Calculations on the (110) face of tetragonal V$_3$Cr [P4/mmm] (8.2 Å thick film) with HSE yield a density of states within about 0.2 eV of the Fermi level of 0.737 states/eV per atom. With r²SCAN, we obtain for monoclinic SrCa$_3$Hf$_4$O$_{12}$ [Pm] (remark: signs depend on the cell's orientation) a Pockels coefficient (r21) of 0.18 pm/V, a Pockels coefficient (r23) of -0.12 pm/V, a Pockels coefficient (r33) of -0.10 pm/V and a Pockels coefficient (r13) of 0.00 pm/V. Calculations on the (11-20) surface of KTlCl2 [R3m] (10.8 Å film) with mBEEF (remark: doubtful: it includes the strain energy of another functional's geometry) yield a surface energy of 0.21 J/m2. Calculations on RbAu4Sb12 [Im-3] with r2SCAN+rVV10 yield a density of 8.22 g/cm³, an energy above competing phases of 45 meV/atom, a cohesive energy of 2.99 eV/atom and a states at Fermi level of 0.22 per eV per atom. Calculations on delafossite CuInO2 [R-3m] with DD-r2SCANH with spin-orbit coupling yield a calculated band gap of 2.23 eV. With BEEF-vdW, we obtain for CoCu4Al2 [I4mm] a calculated band gap of 0.00 eV. Calculations on tetragonal RhPdGa$_2$ [P4/mmm] with r²SCAN yield a mean Bader charge (Rh) of -0.60 e, a mean Bader charge (Pd) of -0.57 e and a mean Bader charge (Ga) of 0.59 e. Calculations on tetragonal ScPd$_8$ [I4/mmm] with r²SCAN yield a reflectance (450 nm) of 51 %, a reflectance (550 nm) of 57 %, a reflectance (633 nm) of 62 % and a reflectance (650 nm) of 63 %. Calculations on orthorhombic FeInZrS$_3$ [Cmcm] with r²SCAN yield a magnetisation of 0.27 T and a spin polarisation at Fermi level of -100 %. Calculations on triclinic Pd(AsF$_6$)$_2$ [P$\bar{1}$] with r2SCAN+rVV10 yield a field gradient Vzz (As) of 2.91 ×10²¹ V/m², a field gradient's asymmetry (As) of 0.24, a quadrupole coupling size (As) of 21.9 MHz and a highest NQR line (As) of 11.1 MHz. With r2SCAN+U+rVV10, we obtain for trigonal Mn$_3$BrCl$_7$ [P3m1] an exfoliation energy of 10.9 meV/Å², an exfoliation energy of 44 meV/atom, an exfoliation energy from a better stacking of 12.4 meV/Å² and a layer states at Fermi level of 0.62 per eV per atom. With r²SCAN, we obtain for filled skutterudite ThPt$_4$Ge$_{12}$ an electrons per atom (filled shells, Ge 4s) of 1.4, a band centre from the Fermi level (filled shells, Ge 4s) of -8.26 eV, an electrons per atom (filled shells, Ge 4p) of 2.6 and a band centre from the Fermi level (filled shells, Ge 4p) of -3.25 eV. Calculations on orthorhombic Ir$_2$S$_3$ [Pbcn] with r2SCAN + spin-orbit coupling yield a valence spin splitting of 0.00 meV, a valence spin splitting coefficient α of 0.00 eV Å, a conduction spin splitting of 0.00 meV and a conduction spin splitting coefficient α of 0.00 eV Å. With r²SCAN, we obtain for cubic perovskite LaAlO$_3$ an electron Frohlich coupling of 2.12, an electron polaron binding of 148 meV, an electron polaron mass of 0.86 m_e, a hole Frohlich coupling of 3.44, a hole polaron binding of 244 meV and a hole polaron mass of 3.4 m_e. Calculations on orthorhombic Ta$_2$CoIr$_5$ [Amm2] with r²SCAN yield a sizes of spin moments (with spin-orbit coupling, Co) of 1.55 μB. Calculations on monoclinic Ag$_2$InGaTe$_2$Se$_2$ [C2] with HSE06 + spin-orbit coupling yield a undoped Seebeck coefficient with scattering by density of states (600 K) of -836 μV/K and a undoped Seebeck coefficient with scattering by density of states (900 K) of -554 μV/K.